Within r²SCAN, a neutral Al-on-Sb antisite defect (site 3 of 3) in ordered In0.2Al0.8Sb (I-4m2, no. 119) (30-atom host supercell) is found to have a mean outward shift of the defect site's first shell of neighbours of -0.062 Å and a largest shift of a host atom of 0.088 Å.

CoNbRh2 (P4/mmm, no. 123) was studied in r²SCAN (remark: With all its spins parallel, the crystal lies 2.7 meV per spin above this order in r2SCAN, which is far more than in the model. So its spins don't follow the model, and none of these values can be relied on), where its mean spins with what they induce (Co) equals 1.43 μB.